Compound	Symmetry	Method	Computed band gap [eV]
AgInTeS4	Imma	HSE06	1.22